LiO₁₂Pu₃Tl₂ (C2/m, no. 12); r²SCAN+U; mean Bader basin volume (Li): 3.0 Å³; mean Bader basin volume (Tl): 34.6 Å³; mean Bader basin volume (Pu): 13.2 Å³; mean Bader basin volume (O): 15.6 Å³
C₆H₂₆N₄O₁₀S₂ (P-1, no. 2); r²SCAN+rVV10; mean Bader basin volume (C): 8.0 Å³; mean Bader basin volume (H): 3.9 Å³; mean Bader basin volume (O): 17.6 Å³; mean Bader basin volume (N): 11.8 Å³; mean Bader basin volume (S): 3.6 Å³
V2Ru3Ir (P2/m); r2SCAN; mean Bader basin volume (V): 9.1 Å³; mean Bader basin volume (Ru): 15.6 Å³; mean Bader basin volume (Ir): 16.2 Å³
As₂O₉Te₂ (Cc, no. 9); r2SCAN; mean Bader basin volume (As): 7.7 Å³; mean Bader basin volume (Te): 16.0 Å³; mean Bader basin volume (O): 15.5 Å³
O₁₃Sc₂Zr₅ (R3, no. 146); r2SCAN; mean Bader basin volume (Sc): 8.4 Å³; mean Bader basin volume (Zr): 9.9 Å³; mean Bader basin volume (O): 12.5 Å³
BaMnMoO₆ (P312, no. 149); r²SCAN+U; mean Bader basin volume (Ba): 25.4 Å³; mean Bader basin volume (Mn): 6.7 Å³; mean Bader basin volume (Mo): 8.5 Å³; mean Bader basin volume (O): 14.8 Å³
SrLaRh (P3m1); r²SCAN+rVV10; mean Bader basin volume (Sr): 28.1 Å³; mean Bader basin volume (La): 39.2 Å³; mean Bader basin volume (Rh): 36.9 Å³
InSbSe₅Sr₂ (Cmc2₁, no. 36); r²SCAN+rVV10; mean Bader basin volume (Sr): 19.7 Å³; mean Bader basin volume (In): 19.6 Å³; mean Bader basin volume (Sb): 22.3 Å³; mean Bader basin volume (Se): 33.6 Å³
BiSn₄Te₃ (I4/mmm, no. 139); r²SCAN+rVV10; mean Bader basin volume (Bi): 35.0 Å³; mean Bader basin volume (Sn): 26.3 Å³; mean Bader basin volume (Te): 36.8 Å³
AlKO₁₂P₄ (C2/m, no. 12); r2SCAN; mean Bader basin volume (K): 20.4 Å³; mean Bader basin volume (Al): 3.1 Å³; mean Bader basin volume (P): 2.8 Å³; mean Bader basin volume (O): 16.4 Å³
Hf3TiAs4 (P3m1); r2SCAN; mean Bader basin volume (Hf): 14.1 Å³; mean Bader basin volume (Ti): 10.6 Å³; mean Bader basin volume (As): 25.1 Å³
As₂BaS₄ (P2₁/c, no. 14); r²SCAN+rVV10; mean Bader basin volume (Ba): 26.0 Å³; mean Bader basin volume (As): 19.0 Å³; mean Bader basin volume (S): 27.4 Å³
Ba₂InNi₄Sn (P-3m1, no. 164); r2SCAN; mean Bader basin volume (Ba): 29.9 Å³; mean Bader basin volume (Ni): 18.6 Å³; mean Bader basin volume (In): 25.1 Å³; mean Bader basin volume (Sn): 27.4 Å³
GaMnRuV (F-43m, no. 216); r2SCAN; mean Bader basin volume (V): 10.1 Å³; mean Bader basin volume (Mn): 12.0 Å³; mean Bader basin volume (Ru): 18.2 Å³; mean Bader basin volume (Ga): 12.9 Å³
AgAl₅S₈ (F-43m, no. 216); r2SCAN; mean Bader basin volume (Ag): 20.1 Å³; mean Bader basin volume (Al): 5.0 Å³; mean Bader basin volume (S): 26.8 Å³
Ba₂BiCu₄Sb₃ (P-4m2, no. 115); r2SCAN; mean Bader basin volume (Ba): 26.3 Å³; mean Bader basin volume (Cu): 16.9 Å³; mean Bader basin volume (Bi): 29.5 Å³; mean Bader basin volume (Sb): 30.5 Å³